r²SCAN gives Mg2Ni6N (magnesium nickel nitride) (space group No. 225) a wavelength (dip in reflectance) of 490 nm and a reflectance (dip in reflectance) of 41 %. r2SCAN+U shifted to the HSE06 gap predicts that Mn2InTaO6 (manganese indium tantalum oxide) (space group No. 146) has a refractive index at 589 nm (across c) of 2.13 and a refractive index at 589 nm (along c) of 2.08. r2SCAN+U gives mawbyite (PbFe2As2O10H2) a bulk modulus of 95 GPa. mBEEF gives CdZnSnSe4 (space group I-4) (-1% biaxial strain in the (001) plane) a volume of 28.3 Å³ per atom. rMS-RPBEl gives Ta5VN10 (space group Amm2) a mean electron effective mass of 0.54 electron masses. r²SCAN predicts that the Ir-Hf-Sn compound Ir2HfSn (space group No. 194) has a mean Bader basin volume (Hf) of 13.2 Å³, a mean Bader basin volume (Ir) of 21.2 Å³ and a mean Bader basin volume (Sn) of 16.4 Å³. HSE06+SOC gives n-type carriers in InAsS (space group No. 11) a highest power factor over relaxation time (300 K) of 18 ×10¹⁰ W/(m K² s), a highest power factor over relaxation time (600 K) of 61 ×10¹⁰ W/(m K² s) and a highest power factor over relaxation time (900 K) of 110 ×10¹⁰ W/(m K² s). HSE06+SOC predicts that LiBeSb (lithium beryllium antimonide) (space group No. 186) has a undoped Seebeck coefficient (a, 600 K) of -368 μV/K, a undoped Seebeck coefficient (a, 900 K) of -268 μV/K, a undoped Seebeck coefficient (c, 600 K) of 778 μV/K and a undoped Seebeck coefficient (c, 900 K) of 507 μV/K. r²SCAN predicts that Ag3ZnO2 (silver zinc oxide) (space group No. 194) has a net magnetic moment of 0.00 μB per atom. r2SCAN+SOC gives AuAsO4 (space group No. 15) a valence spin splitting of 0.00 meV, a valence spin splitting coefficient α of 0.00 eV Å, a conduction spin splitting of 0.00 meV and a conduction spin splitting coefficient α of 0.00 eV Å. DD-r2SCANH gives LiAlTe2 (lithium aluminum telluride) (space group No. 164) a theoretical band gap of 1.32 eV. r2SCAN+rVV10 gives SrIn2NpCl8 (strontium indium neptunium chloride) (space group No. 10) a mean Bader basin volume (Sr) of 18.7 Å³, a mean Bader basin volume (In) of 23.6 Å³, a mean Bader basin volume (Np) of 20.3 Å³ and a mean Bader basin volume (Cl) of 29.3 Å³.